r2SCAN+U gives Cu3F12K4Mg (Cmmm, no. 65) a net magnetic moment of 0.00 μB/atom.
r2SCAN meta-GGA predicts that Li4O3 (Pm, no. 6) has a net magnetic moment of 0.00 μB/atom.
r2SCAN meta-GGA gives BaNi3O4 (Cmmm, no. 65) (remark: not the ground state) a net magnetic moment of 0.25 μB/atom.
r2SCAN meta-GGA predicts that Co2HfIr2Zn2Zr (P-4m2, no. 115) has a net magnetic moment of 0.00 μB/atom.